Simulation summary

## MgCd2Hg2S5 (magnesium cadmium mercury sulfide) (space group No. 12)
DFT (LDA) results
remark: doubtful: it includes the strain energy of another functional's geometry
formation energy from the elements: -0.80 eV/atom

## Ag5CdCl12 (silver cadmium chloride) (space group No. 2)
hybrid DFT (HSE06) results
theoretical band gap: 1.42 eV

## CaTiSiO5 (space group C2/c), O vacancy, site 4e at 0 0.07 0.25
DD-RSH-CAM results
remark: further charges may be stable
trap level E_t − E_v (+2/+1): 4.51 eV

## Hf3Ge (space group P42/n)
G0W0@r2SCAN results
τ_e at 2 eV (G₀W₀): 4.7 fs
electron λ_inel (2 eV, G₀W₀): 0.8 nm
electron λ_inel (5 eV, G₀W₀): 0.2 nm
G0W0 quasiparticle lifetime of holes 2 eV below the Fermi level: 2.8 fs
hot-hole inelastic mean free path λ_h at 2 eV from one-shot GW: 0.4 nm